Calculated properties

With DFT-HSE06, we obtain for TaTiSiC3 (P3m1, trigonal) a volume of the conventional unit cell (Z = 1) of 74.92 Å³.

Calculations on MnFeB2 (Amm2) with DFT-r2SCAN yield a conventional cell volume of 66.40 Å³ and a number of formula units Z of 2.

With DFT-r2SCAN, we obtain for HfIr2Zn (Fm-3m, cubic) a conventional cell volume (16 atoms) of 246.4 Å³.

With DFT-r2SCAN, we obtain for SrPdTe (P-6m2, hexagonal) a unit-cell volume of 80.48 Å³, a number of formula units Z of 1 and a volume per atom of 26.83 Å³.

With DFT-HSE06, we obtain for LiTlSe (Pnma, orthorhombic) a unit cell volume (12 atoms) of 282.1 Å³.

Calculations on EuGaSn (Cmcm) with PBE+U yield a unit-cell volume of 673.9 Å³ and a number of atoms in the cell of 24.

Calculations on Ta2Se (P4/nmm, tetragonal) with rev-vdW-DF2 yield a volume of the unit cell of 113.3 Å³ and a number of atoms in the cell of 6.

Calculations on CoNi2Fe (P4/mmm, tetragonal) with EAM (force field) yield a cell volume (Z = 1) of 44.59 Å³.

Calculations on PbSi2CGe2 (Cm, monoclinic) with SevenNet-0 (machine-learned potential) yield a volume of the unit cell (Z = 2) of 256.9 Å³ and a volume per atom of 21.41 Å³.

With DFT-r2SCAN, we obtain for RbFeCoP2 (I-4m2, tetragonal) a unit cell volume (Z = 2) of 193.5 Å³.

Calculations on Ba4As2O (Cmce, orthorhombic) with r2SCANh yield a cell volume V of 924.0 Å³ and a number of formula units Z of 4.

Calculations on LuNi2B2C (I4/mmm, tetragonal) with optB88-vdW yield a unit cell volume (12 atoms) of 128.1 Å³.

Calculations on Zr2Br3Cl3 (Pm, monoclinic) with r2SCAN+rVV10 yield a unit cell volume (8 atoms) of 229.7 Å³ and a volume per atom of 28.71 Å³.

Calculations on Hf6PtAl2 (P-62m, hexagonal) with SevenNet-l3i5 (machine-learned potential) yield a unit cell volume (Z = 1) of 183.4 Å³ and a volume per atom of 20.37 Å³.

With r2SCAN+rVV10, we obtain for C6H2Cl3I (P21/c, monoclinic) a unit cell volume (Z = 4) of 807.4 Å³.

With DFT-r2SCAN, we obtain for CoPtAs (P4/nmm, tetragonal) a unit-cell volume (Z = 2) of 82.62 Å³ and a volume per atom of 13.77 Å³.